DFT results

crystal & functional & remark & hole barrier height [eV] \\
\hline
crystalline Pd$_3$Ru/a-HfO$_2$ interface, interfacial oxygen 2 nm⁻² & r2SCAN with HSE06 band edges & a learned potential made the glass; doubtful & 2.621 \\